Simulation summary

DFT (r2SCAN) predicts that Ca4PdSr (space group Immm) has a C_abs/V of a small sphere in water (400–700 nm) of 69 μm²/μm³ and a C_abs/V of a small sphere in water (700–1350 nm) of 5.4 μm²/μm³. DFT (r2SCAN) predicts that AsErTe (space group Pnma) (remark: 4f levels left out) has an energy above the hull (EAH) of 0.0 meV per atom, a density of 8.28 g/cc and an E_form (SOC) of -1.317 eV per atom. r2SCAN+U shifted to the HSE06 gap predicts that CaMn3O12Sn4 (space group Im-3) has a refractive index in the long-wavelength limit of 1.99, an electronic dielectric constant of 3.95, a real part of the complex refractive index at 589 nm of 2.05, a direct-transition absorption onset at α = 1 × 10⁴ cm⁻¹ of 2.73 eV, a computed absorption onset energy minus bandgap of 0.90 eV and a direct-transition absorption onset at α = 10 × 10⁴ cm⁻¹ of 4.49 eV. r2SCAN shifted to the HSE06 gap predicts that AgF6NaRb (space group C2) has a refractive index (589 nm, 33° from c) of 1.66, a refractive index at 589 nm for light polarized along b of 1.69 and a n (λ = 589 nm, E at 32° to a) of 1.77. hybrid DFT (HSE06) predicts that the (1 0 0) face of Ba3Fe2Ge4O14 (space group C2) (terminated by a half layer of BaFe2 over 2 O, from the bulk band edges) has a surface electron affinity χ of 1.41 eV. PBEsol+DMFT at 600 K with a fixed double counting gives NiSnY (space group Pnma) a magnetic-ion character at the poorer band edge in DMFT, set to 0 if gapless or if a wide band determines the gap of 0.00 %. r2SCAN with spin–orbit coupling gives LaOS (space group Cmce) an intrinsic S_aa(900 K) of -728 μV K⁻¹, a b-axis Seebeck coefficient α_b (undoped, T = 900 K) of -72 μV K⁻¹ and an intrinsic S_cc(900 K) of -91 μV K⁻¹. r2SCAN+U gives F7MnRbZr (space group Cmcm) an energy above the hull (EAH) of 0.0 meV per atom and a density of 3.99 g/cc. hybrid DFT (HSE06) gives Al on Zn's site in ZnGa2O4 (space group Imma) a (+/0) level relative to the valence band maximum of 3.34 eV and a (+/0) level's depth below the conduction band minimum of 0.03 eV. DFT (r2SCAN) gives HfMg14Sn (space group Amm2) a density of states at the Fermi level of 0.43 per eV per atom. BLYP gives CuPd5 (space group P-6m2) a computed band-gap energy of 0.00 eV. DFT (r2SCAN) gives Ac5Al5Tl (space group P-6m2) a volume per atom of 29.4 Å³/atom.